DFT results

Formula  Symmetry  Method  Result
ScZrGaAl  P2/m  DFT-r2SCAN  field gradient Vzz (Al) -2.78 ×10²¹ V/m²; field gradient's asymmetry (Al) 0.27; quadrupole coupling size (Al) 9.86 MHz; highest NQR line (Al) 2.92 MHz
PbTh2N2  I4/mmm, #139  DFT-r2SCAN  field gradient Vzz (N) 0.44 ×10²¹ V/m²; field gradient's asymmetry (N) 0.00; quadrupole coupling size (N) 0.218 MHz; highest NQR line (N) 0.163 MHz
Ag2ZnSiO4  Pc, #7  DFT-r2SCAN  field gradient Vzz (Zn) 1.47 ×10²¹ V/m²; field gradient's asymmetry (Zn) 0.70; quadrupole coupling size (Zn) 4.32 MHz; highest NQR line (Zn) 1.20 MHz; field gradient Vzz (Si) -0.25 ×10²¹ V/m²; field gradient's asymmetry (Si) 0.30
ScTaV2O6  R3, #146  r2SCAN+U  field gradient Vzz (Sc) 1.07 ×10²¹ V/m²; field gradient's asymmetry (Sc) 0.00; quadrupole coupling size (Sc) 5.71 MHz; highest NQR line (Sc) 1.22 MHz; field gradient Vzz (Ta) 3.30 ×10²¹ V/m²; field gradient's asymmetry (Ta) 0.00
Ca2AlO3F  P4/nmm, #129  DFT-r2SCAN  field gradient Vzz (Al) 1.83 ×10²¹ V/m²; field gradient's asymmetry (Al) 0.00; quadrupole coupling size (Al) 6.49 MHz; highest NQR line (Al) 1.95 MHz; field gradient Vzz (F) -0.32 ×10²¹ V/m²; field gradient's asymmetry (F) 0.00
Sc2Rh4GaAl  P4/mmm, #123  DFT-r2SCAN  field gradient Vzz (Rh) 0.04 ×10²¹ V/m²; field gradient Vzz (Ga) 0.08 ×10²¹ V/m²; field gradient's asymmetry (Ga) 0.00; quadrupole coupling size (Ga) 0.320 MHz; highest NQR line (Ga) 0.160 MHz; field gradient Vzz (Al) -0.03 ×10²¹ V/m²
Sr2DyMoO6  P21/c, #14  r2SCAN+U  field gradient Vzz (Sr) -4.97 ×10²¹ V/m²; field gradient's asymmetry (Sr) 0.41; quadrupole coupling size (Sr) 36.6 MHz; highest NQR line (Sr) 6.02 MHz; field gradient Vzz (Mo) 9.60 ×10²¹ V/m²; field gradient's asymmetry (Mo) 0.26
TiPd6Cu  P4/mmm, #123  DFT-r2SCAN  field gradient Vzz (Ti) -1.17 ×10²¹ V/m²; field gradient's asymmetry (Ti) 0.00; quadrupole coupling size (Ti) 6.98 MHz; highest NQR line (Ti) 1.50 MHz; field gradient Vzz (Cu) -0.23 ×10²¹ V/m²; field gradient's asymmetry (Cu) 0.00
Ca2ScHfSb4  P2/m, #10  r2SCAN+rVV10  field gradient Vzz (Sc) -0.65 ×10²¹ V/m²; field gradient's asymmetry (Sc) 0.65; quadrupole coupling size (Sc) 3.48 MHz; highest NQR line (Sc) 0.713 MHz; field gradient Vzz (Hf) -3.63 ×10²¹ V/m²; field gradient's asymmetry (Hf) 0.94
RbGaAs2O7  P-1  DFT-r2SCAN  field gradient Vzz (Ga) 2.59 ×10²¹ V/m²; field gradient's asymmetry (Ga) 0.19; quadrupole coupling size (Ga) 10.7 MHz; highest NQR line (Ga) 5.39 MHz
AgTeSe3  C2/m, #12  r2SCAN+rVV10  field gradient Vzz (Ag) 4.45 ×10²¹ V/m²; field gradient's asymmetry (Ag) 0.64; field gradient Vzz (Te) -64.8 ×10²¹ V/m²; field gradient's asymmetry (Te) 0.01
LaYTeS  R3m  r2SCAN+rVV10  field gradient Vzz (La) -1.17 ×10²¹ V/m²; field gradient's asymmetry (La) 0.00; quadrupole coupling size (La) 5.83 MHz; highest NQR line (La) 1.25 MHz; field gradient Vzz (Y) -0.86 ×10²¹ V/m²; field gradient's asymmetry (Y) 0.00